First-principles data

crystal, space group, functional, result
Na2Sr2PbO5, P-1, r²SCAN, total magnetic moment per formula unit 0.00 μB
Sc4Fe4Ge7, I4/mmm, r²SCAN, total magnetic moment 0.00 μB/formula unit
BaFeInO4, P2_1, r²SCAN+U, net magnetic moment 0.00 μB/formula unit
Cd2SnSiP4, I-4, r²SCAN+rVV10, magnetic moment per formula unit 0.00 μB